Calculated properties

[DFT-r2SCAN] Co₄Ni₈Pt (space group C2/m): bulk modulus = 218 GPa
[r2SCAN+rVV10] AcBrClF (space group R3m): energy above hull = 30 meV/atom, cohesive energy = 5.18 eV/atom, density = 5.57 g/cm³, formation energy with spin-orbit coupling = -3.297 eV/atom
[DFT-r2SCAN] FeIr₃ (space group Imm2): states at Fermi level with spin-orbit coupling = 0.64 per eV per atom, cohesive energy with spin-orbit coupling = 6.06 eV/atom
[r2SCAN with HSE06 band edges] NaCdAs (space group Pnma), interstitial Na: transition level above valence band (+1/0) = 0.23 eV, transition level below conduction band (+1/0) = 0.00 eV
[HSE06 + SOC] BaO₃Zr (space group R3̄c), n-type conduction: highest power factor over relaxation time (300 K) = 12 ×10¹⁰ W/(m K² s), highest power factor over relaxation time (600 K) = 39 ×10¹⁰ W/(m K² s), highest power factor over relaxation time (900 K) = 76 ×10¹⁰ W/(m K² s)
[DFT-r2SCAN] Au₅CaGe₂ (space group Immm): interband ε2 (3 eV) = 10, interband ε2 (5 eV) = 6.0
[r2SCAN+rVV10] TaHTe2 (space group R3m): formation energy = -0.48 eV/atom
[DFT-r2SCAN] CoRhZr₂ (space group Pmc2₁): mean Bader basin volume (Zr) = 14.3 Å³, mean Bader basin volume (Co) = 18.3 Å³, mean Bader basin volume (Rh) = 22.1 Å³
[optB86b-vdW] F₆Na₂Ti (space group P3̄1m), neutral V_Na center, calculated in a cell of 27 atoms: calculated widest gap near the Fermi level = 4.641 eV, calculated gap between filled and empty levels = 0.000 eV
[r2SCAN+rVV10] Br₃Y (space group R3̄): vibrational free energy (50 K) = 19 meV/atom, vibrational free energy (100 K) = 11 meV/atom, vibrational free energy (200 K) = -18 meV/atom, vibrational free energy (298 K) = -60 meV/atom, vibrational free energy (600 K) = -230 meV/atom, vibrational free energy (1000 K) = -517 meV/atom
[DFT-r2SCAN] AsBaCuF (space group P4/nmm): states at the Fermi level per eV per atom of its element (Ba 5d) = 0.13, states at the Fermi level per eV per atom of its element (Cu 3d) = 0.30, states at the Fermi level per eV per atom of its element (As 4s) = 0.013, states at the Fermi level per eV per atom of its element (As 4p) = 0.84, states at the Fermi level per eV per atom of its element (F 2p) = 0.010
[r2SCAN+rVV10] Cl₂IO₂Tl (space group Cmcm): nearest neighbours (I–O) = 1.80 Å, nearest neighbours (I–Cl) = 2.55 Å, nearest neighbours (Tl–O) = 2.69 Å
[DFT-HSE06] EuO₇ScSi₂ (space group C2): calculated band gap = 3.45 eV
[r2SCAN+U+rVV10 shifted to the HSE06 gap] AgCl₆CrK (space group C2): calculated onset above band gap = 0.03 eV, onset of direct absorption at 10 per μm = 2.22 eV, direct absorption at 589 nm = 0.96 per μm, efficiency of an ideal solar cell 0.5 μm thick by direct absorption = 25.3 %
[DFT-r2SCAN] Ca3Ni2Zn2As4 (space group P-3m1): states at the Fermi level = 0.37 per eV per atom
[DFT-r2SCAN] Pd₉ScY₂ (space group P4/mmm): states at the Fermi level = 0.42 per eV per atom